We ran DFT (PBEsol) on wurtzite CdS (P63mc) and found that its volume of the conventional unit cell is 98.83 Å³, its number of formula units Z is 2 and its volume per atom is 24.71 Å³.

When tetradymite (Te2Bi2S) (R-3m) is calculated with PET-OMat-S+D3(BJ) (machine-learned potential), the volume of the conventional unit cell (hexagonal axes, 15 atoms) is 459.0 Å³.

When orthorhombic NdMn$_2$B$_2$ (neodymium manganese boride) (No. 70) is calculated with DFT (PBE), the volume of the conventional unit cell is 540.8 Å³ and the number of formula units Z is 8.

When monoclinic SnGe$_3$Te$_4$ (No. 8) is calculated with AM05, the volume of the conventional unit cell is 441.7 Å³ and the number of formula units Z is 2.

When hexagonal BaZrNi$_{10}$ intermetallic (No. 191) is calculated with DFT (PBE), the volume of the conventional unit cell (Z = 1) is 168.0 Å³.

When hexagonal CaZn$_3$Al$_2$ intermetallic (No. 191) is calculated with r2SCAN meta-GGA, the volume of the conventional unit cell is 106.9 Å³ and the number of atoms in the cell is 6.

When FeCoPt3Ni4 (Cm) is calculated with HSE12, the volume of the conventional unit cell (18 atoms) is 239.7 Å³.

We ran r2SCAN+rVV10 on SrIn2S4 (Cmcm) and found that its volume of the conventional unit cell (28 atoms) is 630.3 Å³.

We ran r2SCAN meta-GGA on triclinic Nb$_6$Sc$_4$CeCaO$_{24}$ (No. 2) and found that its volume of the conventional unit cell (Z = 2) is 871.2 Å³.

When La6Rh3Pt (P21/m) is calculated with r2SCAN meta-GGA, the volume of the conventional unit cell (Z = 2) is 579.0 Å³.

When TiMo2In (Fm-3m) is calculated with r2SCAN meta-GGA, the volume of the conventional unit cell (16 atoms) is 273.0 Å³.

When trigonal In$_4$B$_4$N$_4$As$_3$P (No. 156) is calculated with PET-OMat-S (machine-learned potential), the volume of the conventional unit cell (16 atoms) is 239.5 Å³.

We ran MACE-MPA-0 (machine-learned potential) on orthorhombic Pb$_3$ZrSn$_2$O$_9$ (lead zirconium tin oxide) (No. 65) and found that its volume of the conventional unit cell is 430.5 Å³, its number of formula units Z is 2 and its volume per atom is 14.35 Å³.

When rhombohedral CdSiSeTe$_2$ (No. 160) is calculated with rev-vdW-DF2, the volume of the conventional unit cell (hexagonal axes, Z = 3) is 393.1 Å³.

We ran DFT (PBEsol) on monoclinic Sc$_2$InAlN$_4$ (scandium indium aluminum nitride) (No. 8) and found that its volume of the conventional unit cell is 173.7 Å³, its number of formula units Z is 2 and its volume per atom is 10.86 Å³.

When monoclinic Ca$_2$PdAu intermetallic (No. 11) is calculated with DFT (PBEsol), the volume of the conventional unit cell is 188.0 Å³ and the number of formula units Z is 2.

When NbSi4C3Ge2 (P3m1) is calculated with DFT (PBEsol), the volume of the conventional unit cell is 136.6 Å³ and the number of formula units Z is 1.

When tetragonal CoAl$_4$ intermetallic (No. 139) is calculated with MS-B86bl, the volume of the conventional unit cell is 145.1 Å³, the number of atoms in the cell is 10 and the volume per atom is 14.51 Å³.

When rhombohedral TiHfC$_2$ (titanium hafnium carbide) (No. 160) is calculated with DFT-LDA, the volume of the conventional unit cell (hexagonal axes) is 167.3 Å³ and the number of formula units Z is 3.

We ran r2SCAN+rVV10 on MgAl2SiSb4 (I-4) and found that its volume of the conventional unit cell (16 atoms) is 472.5 Å³.

We ran DFT-LDA on InGa3As2Sb2 (Amm2) and found that its volume of the conventional unit cell is 420.6 Å³ and its number of formula units Z is 2.

When monoclinic ordered ZnGa$_{0.5}$Al$_{0.5}$ (No. 12) is calculated with HSE06 hybrid DFT, the volume of the conventional unit cell is 129.3 Å³ and the number of atoms in the cell is 8.

We ran r2SCAN meta-GGA on FeSe (P63/mmc) (remark: doubtful: it relaxed to a cell whose proportions differ from the given one's by over 8%) and found that its volume of the conventional unit cell is 72.90 Å³, its number of atoms in the cell is 4 and its volume per atom is 18.22 Å³.

When cubic LiMgCuAl intermetallic (No. 216) is calculated with DFT (PBEsol), the volume of the conventional unit cell is 232.2 Å³ and the number of atoms in the cell is 16.